Computed values

compound & space group & case & functional & remark & result & measured \\
\hline
BaAg$_2$SbCl$_8$ & #2 & - & r2SCAN+rVV10 & - & unscreened plasma frequency 1.26 eV; Fermi-surface rms average of v$_F$ 2.47 ×10⁵ m/s; product of resistivity and mean free path 80.2 ×10⁻¹⁶ Ω m²; min. plasma freq. 0.28 eV; maximum Drude plasma frequency 1.88 eV; resistivity × MFP along the best axis 39.4 ×10⁻¹⁶ Ω m² & - \\
CaCoP4O12 & C2/c & - & r2SCAN+U & - & 1D u$_{rms}$(Ca) at 0 K 0.048 angstrom; 1D u$_{rms}$(Co) at 0 K 0.042 angstrom; 1D u$_{rms}$(P) at 0 K 0.042 angstrom; 1D u$_{rms}$(O) at 0 K 0.062 angstrom & - \\
Li2ZnGeS4 & Pc & - & HSE06 & - & theoretical E$_g$ 3.90 eV & band gap = 3.49 eV (β, monoclinic) \\
Cu$_3$VTe$_3$S & #160 & point defect $\mathrm{Mg_{Cu}}$ & r2SCAN with HSE06 band edges & further charges may be stable & (+/0) CTL above the VBM 0.29 eV; (+/0) CTL below the CBM 0.76 eV & - \\
CrNi$_2$ & #69 & - & PBEsol & - & magnetization M 0.00 μ_B/atom & - \\
Fe2MnAl & F-43m & - & r2SCAN & - & g(E$_F$) 0.32 per eV per atom & - \\
Co5RhGa6 & Cmmm & - & r2SCAN & - & g(E$_F$) 0.28 per eV per atom & - \\
Tl$_3$Pu$_2$HfS$_6$ & #12 & - & r2SCAN+rVV10 & - & per-atom electron population of the occupied Hf(5d) states 2.6; per-atom electron population of the occupied S(3p) states 4.5; normalized first moment of the occupied S 3p projected density of states about E$_F$ -4.13 eV & - \\
FeZnPb2O6 & R3 & on the lattice of FeZnSn2O6 & PBEsol & - & theoretical E$_g$ 0.00 eV & - \\
AgIrTe$_2$ & #166 & - & r2SCAN+rVV10 shifted to the HSE06 gap & - & n$_∞$ 3.43; electronic part of the relative permittivity (ε$_{el}$) 11.8; index of refraction at 589 nm 3.97; Δn(λ → ∞) 0.024; birefringence Δn at 589 nm 0.342; direct absorption onset at α = 1 μm⁻¹ 1.67 eV & - \\
ZnGaAl$_2$ & #123 & - & r2SCAN & - & L* (CIELAB colour) 96; a* 0.00; CIELAB yellow-blue coordinate b* 0.00; C*$_{ab}$ 0.00 & - \\
Lu$_6$TeO$_{12}$ & #148 & - & r2SCAN & - & electronic part of the relative permittivity (ε$_{el}$) 3.96; min ω$_{opt}$(Γ) 85 cm^-1; maximum phonon frequency ω$_{max}$ at Γ (with NAC) 713 cm^-1 & - \\